First-principles data

HgBa2As2 in Cmc2_1, No. 36 by r²SCAN+rVV10 with independent particles and HSE06's gap => optical absorption coefficient α at 1310 nm 2.12 per μm